{"formula": "V2Pd4Cu3 intermetallic", "sg": "C2/m", "xc": "r²SCAN", "zz component of the V electric-field-gradient tensor in its principal axis system [×10²¹ V/m²]": -1.84, "quadrupole asymmetry parameter for vanadium": 0.38, "magnitude of C_Q(V) [MHz]": 2.31, "highest V NQR frequency [MHz]": 0.488}
{"formula": "MnFe3 intermetallic", "sg": "I4/mmm", "xc": "r²SCAN", "zz component of the Mn electric-field-gradient tensor in its principal axis system [×10²¹ V/m²]": -0.52, "quadrupole asymmetry parameter for manganese": 0.00, "magnitude of C_Q(Mn) [MHz]": 4.12, "highest Mn NQR frequency [MHz]": 1.24}
{"formula": "CaRh2Sb2", "sg": "P4/nmm", "xc": "r²SCAN", "zz component of the Ca electric-field-gradient tensor in its principal axis system [×10²¹ V/m²]": 0.56, "quadrupole asymmetry parameter for calcium": 0.00, "magnitude of C_Q(Ca) [MHz]": 0.551, "highest Ca NQR frequency [MHz]": 0.118}
{"formula": "K4IrH6", "sg": "Im-3m", "xc": "r²SCAN", "zz component of the K electric-field-gradient tensor in its principal axis system [×10²¹ V/m²]": -6.50, "quadrupole asymmetry parameter for potassium": 0.00, "magnitude of C_Q(K) [MHz]": 9.47, "highest K NQR frequency [MHz]": 4.74, "zz component of the Ir electric-field-gradient tensor in its principal axis system [×10²¹ V/m²]": 0.00, "zz component of the H electric-field-gradient tensor in its principal axis system [×10²¹ V/m²]": 1.13}
{"formula": "RbLiMgO2", "sg": "C2/m", "xc": "r²SCAN", "zz component of the Rb electric-field-gradient tensor in its principal axis system [×10²¹ V/m²]": -4.48, "quadrupole asymmetry parameter for rubidium": 0.69, "magnitude of C_Q(Rb) [MHz]": 14.5, "highest Rb NQR frequency [MHz]": 7.79, "zz component of the Li electric-field-gradient tensor in its principal axis system [×10²¹ V/m²]": 0.172, "quadrupole asymmetry parameter for lithium": 0.64}
{"formula": "SrAu3", "sg": "Pnma", "xc": "r²SCAN", "zz component of the Sr electric-field-gradient tensor in its principal axis system [×10²¹ V/m²]": 3.66, "quadrupole asymmetry parameter for strontium": 0.75, "magnitude of C_Q(Sr) [MHz]": 27.0, "highest Sr NQR frequency [MHz]": 4.28}
{"formula": "Ca6RuTe2", "sg": "P-62m", "xc": "r2SCAN+rVV10", "zz component of the Ru electric-field-gradient tensor in its principal axis system [×10²¹ V/m²]": 4.96, "quadrupole asymmetry parameter for ruthenium": 0.00, "magnitude of C_Q(Ru) [MHz]": 55.2, "highest Ru NQR frequency [MHz]": 16.6, "zz component of the Te electric-field-gradient tensor in its principal axis system [×10²¹ V/m²]": -3.36, "quadrupole asymmetry parameter for tellurium": 0.00}
{"formula": "K4BeF6 (potassium beryllium fluoride)", "sg": "Cc", "xc": "r²SCAN", "zz component of the Be electric-field-gradient tensor in its principal axis system [×10²¹ V/m²]": -0.027, "quadrupole asymmetry parameter for beryllium": 0.18, "magnitude of C_Q(Be) [MHz]": 0.034, "highest Be NQR frequency [MHz]": 0.017}